Computed values

- trigonal CoAuCu3In (P3m1), constrained to the PdAuCu3In lattice: PBEsol+DMFT largest lasting moment of a d shell in the paramagnet 1.710 μB, largest instantaneous moment of a d shell 1.881 μB
- tetragonal Li4RhPdCd2 (P-4m2): r²SCAN formation energy -0.30 eV per atom
- monoclinic Tl2NiPtO6 (C2/m): r2SCAN+U volume 11.8 Å³ per atom
- monoclinic LiLaNpO5 (C2/c): HSE theoretical band gap 3.80 eV
- orthorhombic ZrPdGe (Pnma), free holes: HSE06+SOC Seebeck coefficient at 900 K (doping 1e+18 per cm³) -18 μV/K, Seebeck coefficient at 900 K (doping 1e+19 per cm³) -17 μV/K, Seebeck coefficient at 900 K (doping 1e+20 per cm³) -3 μV/K, Seebeck coefficient at 900 K (doping 1e+21 per cm³) 73 μV/K
- Sc5Co4Ni (P4/mmm), (100) surface, ending in 5 Sc over Co4Ni: r²SCAN work function 3.47 eV
- vertical W0.25Mo0.75Te2/ZrSeS heterostructure of monolayers: r2SCAN+rVV10 with HSE06 band edges (remark: unreliable, as it has next to no gap; this method failed a lab check: barrier for holes) hole barrier from the lower sheet into the upper -1.12 eV
- trigonal CaMgGa2Al2 (P-3m1): r²SCAN mean Bader basin volume (Ca) 14.5 Å³, mean Bader basin volume (Mg) 6.6 Å³, mean Bader basin volume (Ga) 31.2 Å³, mean Bader basin volume (Al) 18.1 Å³
- Ag2CdSiTe3Se (Cm), at 300 K: r2SCAN+rVV10 lattice thermal conductivity within one 100 nm grain (a) 0.49 W/(m K), lattice thermal conductivity within one 100 nm grain (b) 0.49 W/(m K), lattice thermal conductivity within one 100 nm grain (c) 0.40 W/(m K)
- hexagonal Zr5AlSb3 (P6_3/mcm), (0001) face, a half-occupied layer of Zr2Al termination above Zr3Sb3: r²SCAN work function 3.47 eV
- vertical WSeTe/PtSe2 heterostructure of monolayers: HSE06 with r2SCAN's spin-orbit shift theoretical lower sheet's gap 1.74 eV, theoretical upper sheet's gap 1.49 eV
- Li2Tl2NiF6 (R-3m): r2SCAN+U shifted to the HSE06 gap onset of direct absorption at 1 per μm 5.44 eV, theoretical onset above band gap 0.20 eV, onset of direct absorption at 10 per μm 5.54 eV, direct absorption at 589 nm 0.00 per μm, efficiency of an ideal solar cell 0.5 μm thick by direct absorption 0.0 %
- tetragonal AgZn2InS4 (I-4): r2SCAN+rVV10 bulk modulus 73 GPa
- triclinic CsIrHF6 (P1): r²SCAN formation energy -2.02 eV per atom
- tetragonal Ni12MgSi3 (P4/mmm): GGA-PBEsol elastic constant C13 172.9 GPa, elastic constant C33 290.5 GPa, elastic constant C44 134.9 GPa, largest spin moment on one atom 0.214 μB, Poisson's ratio (Hill average) 0.301, longitudinal speed of sound in a polycrystal 6.568 km/s
- trigonal SrCaSi4 (P-3m1): r²SCAN field gradient Vzz (Sr) 1.39 ×10²¹ V/m², field gradient's asymmetry (Sr) 0.00, quadrupole coupling size (Sr) 10.2 MHz, highest NQR line (Sr) 1.71 MHz, field gradient Vzz (Ca) 1.25 ×10²¹ V/m², field gradient's asymmetry (Ca) 0.00
- SrAl12 (I4/mmm): r²SCAN reflectance (450 nm) 86 %, reflectance (550 nm) 85 %, reflectance (633 nm) 84 %, reflectance (650 nm) 84 %
- rhombohedral HfZrCN (R3m): r2SCAN, with independent particles film's extinction coefficient k at 365 nm 1.21, film's refractive index n at 365 nm 2.69
- orthorhombic ZrCoSn (Pnma): r²SCAN field gradient Vzz (Zr) -2.87 ×10²¹ V/m², field gradient's asymmetry (Zr) 0.95, quadrupole coupling size (Zr) 12.2 MHz, highest NQR line (Zr) 3.25 MHz, field gradient Vzz (Co) 2.66 ×10²¹ V/m², field gradient's asymmetry (Co) 0.72
- orthorhombic Y2HfO5 (Pnma), temperature: 300 K: r²SCAN median speed (heat carriers along the worst direction) 2.2 km/s, median lifetime (heat carriers along the worst direction) 22 ps
- tetragonal CuHgZnAlTe4 (I-4), H_i: the study of a defect (r2SCAN+rVV10, against HSE06's band edges) defect's formation energy in mid-gap, under the growth that favours it 1.86 eV
- cubic Rb3AsO3 (P2_13): r²SCAN electrons per atom (filled shells, Rb 4p) 6.0, band centre from the valence band top (filled shells, Rb 4p) -10.53 eV, electrons per atom (filled shells, As 4s) 1.1, band centre from the valence band top (filled shells, As 4s) -7.08 eV, electrons per atom (filled shells, As 4p) 1.9, band centre from the valence band top (filled shells, As 4p) -3.35 eV
- orthorhombic Ba2SnBi2 (Cmc2_1): PET-OMat-S (machine-learned potential) lowest optical phonon at the zone centre (negative if imaginary) 27.77 cm⁻¹
- orthorhombic YAlO3 (Pnma): HSE theoretical least direct gap 7.36 eV